First-principles data

compound, space group, functional, result
Ca6Te5, C2/m, r2SCAN+rVV10, root-mean-square displacement of Ca along one axis at 298 K 0.120 Å; root-mean-square displacement of Te along one axis at 298 K 0.105 Å
DyCuOSe, #129, DFT (r2SCAN), root-mean-square displacement of Dy along one axis at 298 K 0.074 Å; root-mean-square displacement of Cu along one axis at 298 K 0.142 Å; root-mean-square displacement of O along one axis at 298 K 0.078 Å; root-mean-square displacement of Se along one axis at 298 K 0.095 Å
TbMoO4F, #14, DFT (r2SCAN), root-mean-square displacement of Tb along one axis at 298 K 0.075 Å; root-mean-square displacement of Mo along one axis at 298 K 0.077 Å; root-mean-square displacement of O along one axis at 298 K 0.104 Å; root-mean-square displacement of F along one axis at 298 K 0.110 Å
Ba4CaCu3O9, #223, DFT (r2SCAN), root-mean-square displacement of Ba along one axis at 298 K 0.082 Å; root-mean-square displacement of Ca along one axis at 298 K 0.068 Å; root-mean-square displacement of Cu along one axis at 298 K 0.073 Å; root-mean-square displacement of O along one axis at 298 K 0.105 Å
MnPtSb, F-43m, DFT (r2SCAN), root-mean-square displacement of Mn along one axis at 298 K 0.089 Å; root-mean-square displacement of Pt along one axis at 298 K 0.084 Å; root-mean-square displacement of Sb along one axis at 298 K 0.079 Å
Ga4SnO8, #12, DFT (r2SCAN), root-mean-square displacement of Ga along one axis at 298 K 0.064 Å; root-mean-square displacement of Sn along one axis at 298 K 0.060 Å; root-mean-square displacement of O along one axis at 298 K 0.075 Å
BaTeS3, #62, r2SCAN+rVV10, root-mean-square displacement of Ba along one axis at 298 K 0.131 Å; root-mean-square displacement of Te along one axis at 298 K 0.108 Å; root-mean-square displacement of S along one axis at 298 K 0.134 Å
Sr3RuO6, #148, DFT (r2SCAN), root-mean-square displacement of Sr along one axis at 298 K 0.087 Å; root-mean-square displacement of Ru along one axis at 298 K 0.070 Å; root-mean-square displacement of O along one axis at 298 K 0.095 Å
MoIr3, P63/mmc, DFT (r2SCAN), root-mean-square displacement of Mo along one axis at 298 K 0.047 Å; root-mean-square displacement of Ir along one axis at 298 K 0.047 Å
BaCdSbF, #129, r2SCAN+rVV10, root-mean-square displacement of Ba along one axis at 298 K 0.108 Å; root-mean-square displacement of Cd along one axis at 298 K 0.122 Å; root-mean-square displacement of Sb along one axis at 298 K 0.109 Å; root-mean-square displacement of F along one axis at 298 K 0.119 Å
AgGa2AsSe2, #119, r2SCAN+rVV10, root-mean-square displacement of Ag along one axis at 298 K 0.191 Å; root-mean-square displacement of Ga along one axis at 298 K 0.105 Å; root-mean-square displacement of As along one axis at 298 K 0.095 Å; root-mean-square displacement of Se along one axis at 298 K 0.121 Å
TiPd4Al5, #123, DFT (r2SCAN), root-mean-square displacement of Ti along one axis at 298 K 0.072 Å; root-mean-square displacement of Pd along one axis at 298 K 0.089 Å; root-mean-square displacement of Al along one axis at 298 K 0.080 Å